DFT results

## Al1 Co2 Fe1 (Fm-3m, #225), (210) surface
r²SCAN results
work function: 4.31 eV

## Mg2Au3Ag4 (C2/m), (100) surface, 8.7 Å film
r²SCAN results
work function: 3.98 eV

## Hg1 Se2 (Pa-3, #205), (100) surface
r²SCAN+rVV10 results
work function: 4.91 eV

## C1 In1 Mn3 (Pm-3m, #221), (110) surface, terminated by 2 Mn, with MnInC beneath
r²SCAN results
work function: 3.65 eV

## N1 O1 Zr6 (R32, #155), (0001) surface, terminated by 3 Zr, with N, 3 Zr and N beneath
r²SCAN results
work function: 4.27 eV

## C1 Nb2 S1 Se1, V_Nb (q = 0) (6-fold site) in a sheet, 35-atom cell
r²SCAN results
remark: doubtful
work function: 5.36 eV

## Eu1 Mg1 Pb1 (Pnma, #62), (101) surface, Pb-terminated, with Eu beneath
r²SCAN results
work function: 3.10 eV

## FeSb2 (Pnnm), (001) surface
r²SCAN results
work function: 4.44 eV

## Cu2 La1 (P6/mmm, #191), (10-11) surface, Cu-terminated, with La beneath
r²SCAN results
work function: 3.11 eV

## Nb4 W3 (Cm, #8), (010) surface, 8.0 Å film
r²SCAN+SOC results
work function: 3.84 eV

## Ag2 Al7 Ca2 La1 (R-3m, #166), (0001) surface, Ca-terminated, with 3 Al beneath
r²SCAN results
work function: 1.83 eV

## As2 Ni4 Y1 (P4_2/mnm, #136), (211) surface, Ni-terminated, with NiAs beneath
r²SCAN results
work function: 4.21 eV